Simulation summary

According to r²SCAN+U, Ni(SO4)2 in R3 has a hole effective mass mh* in the (001) plane of 10 m0 and a mh* along c of 9.0 m0.